When Y2ScIn3Se6 (C2/m) is calculated with PET-OMat-S (machine-learned potential), the cell volume V is 669.2 Å³ and the number of formula units Z is 2.

When In2Al2AsSb3 (Pm) is calculated with PET-OMAD-S (machine-learned potential), the cell volume V is 239.9 Å³ and the number of formula units Z is 1.

When Sn2Nb2O7 (C2/m) is calculated with SevenNet-0 (machine-learned potential), the cell volume is 330.4 Å³ and the number of atoms in the cell is 22.

When FeTaO4 (P21/c) is calculated with r²SCAN+rVV10, the unit-cell volume (12 atoms) is 132.4 Å³ and the volume per atom is 11.03 Å³.

When MgZn5STe5 (P3m1) is calculated with PET-MAD-S 1.6 (machine-learned potential), the volume of the unit cell is 333.2 Å³, the number of atoms in the cell is 12 and the volume per atom is 27.77 Å³.

We ran vdW-DF3-opt2 on Sc8BiSb3S4 (Fmm2) and found that its unit-cell volume is 1381 Å³ and its number of formula units Z is 4.

We ran DFT (r2SCAN) on LaCd5 (P6/mmm) and found that its cell volume V is 145.2 Å³, its number of formula units Z is 1 and its volume per atom is 24.20 Å³.

We ran DFT (r2SCAN) on Fe2VAl (I-4m2) and found that its unit-cell volume (Z = 2) is 103.0 Å³.

When cubic Laves phase NaPt2 is calculated with DFT (PBE), the conventional cell volume is 435.3 Å³, the number of atoms in the cell is 24 and the volume per atom is 18.14 Å³.

We ran SevenNet-0 (machine-learned potential) on KLaTi2O6 (P4/mmm) and found that its unit-cell volume is 122.2 Å³ and its number of formula units Z is 1.

We ran DFT (r2SCAN) on BaMoCoAs2 (I-4m2) and found that its volume of the conventional unit cell (10 atoms) is 214.1 Å³.

We ran r²SCAN+U on Mg6NiFeO8 (I4/mmm) and found that its volume of the unit cell is 300.5 Å³ and its number of formula units Z is 2.

We ran DFT (PBEsol) on AlB2-type HfB2 (P6/mmm) and found that its unit cell volume is 29.19 Å³, its number of formula units Z is 1 and its volume per atom is 9.731 Å³.

We ran DFT (PBEsol) on CrMn2AuN (P4/mmm) and found that its unit cell volume (5 atoms) is 59.24 Å³.

When ScGaN2 (P2/m) is calculated with hybrid DFT (HSE06), the volume of the conventional unit cell is 124.3 Å³, the number of formula units Z is 3 and the volume per atom is 10.36 Å³.

We ran DFT (r2SCAN) on Hf3Zr2NbN6 (C2/m) and found that its unit cell volume (24 atoms) is 279.1 Å³ and its volume per atom is 11.63 Å³.